First-principles data

1. MgMnVS4 [Imm2]: r²SCAN phonon contribution to the Helmholtz free energy (T = 50 K) 42 meV per atom, phonon contribution to the Helmholtz free energy (T = 100 K) 40 meV per atom, phonon contribution to the Helmholtz free energy (T = 200 K) 26 meV per atom, phonon contribution to the Helmholtz free energy (T = 298 K) 3 meV per atom, phonon contribution to the Helmholtz free energy (T = 600 K) -108 meV per atom, phonon contribution to the Helmholtz free energy (T = 1000 K) -315 meV per atom
2. Ba3Fe2RhO9 [#186]: r2SCAN+U phonon contribution to the Helmholtz free energy (T = 50 K) 54 meV per atom, phonon contribution to the Helmholtz free energy (T = 100 K) 52 meV per atom, phonon contribution to the Helmholtz free energy (T = 200 K) 40 meV per atom, phonon contribution to the Helmholtz free energy (T = 298 K) 20 meV per atom, phonon contribution to the Helmholtz free energy (T = 600 K) -81 meV per atom, phonon contribution to the Helmholtz free energy (T = 1000 K) -272 meV per atom
3. AgO [P21/c]: r²SCAN phonon contribution to the Helmholtz free energy (T = 50 K) 50 meV per atom, phonon contribution to the Helmholtz free energy (T = 100 K) 46 meV per atom, phonon contribution to the Helmholtz free energy (T = 200 K) 30 meV per atom, phonon contribution to the Helmholtz free energy (T = 298 K) 5 meV per atom, phonon contribution to the Helmholtz free energy (T = 600 K) -109 meV per atom, phonon contribution to the Helmholtz free energy (T = 1000 K) -318 meV per atom
4. ordered Hg0.75Cd0.25Te [#31]: r2SCAN+rVV10 phonon contribution to the Helmholtz free energy (T = 50 K) 13 meV per atom, phonon contribution to the Helmholtz free energy (T = 200 K) -36 meV per atom, phonon contribution to the Helmholtz free energy (T = 298 K) -86 meV per atom, phonon contribution to the Helmholtz free energy (T = 600 K) -282 meV per atom, phonon contribution to the Helmholtz free energy (T = 1000 K) -603 meV per atom